Computed values

tetragonal Pt2Rh2TiScMg2 (P-42m, tetragonal) by PBEsol (remark: doubtful: the cell and its end members may not have kept one structure) => mixing energy relative to MgScRhPt and MgTiRhPt in the P-42m structure 11.91 meV atom⁻¹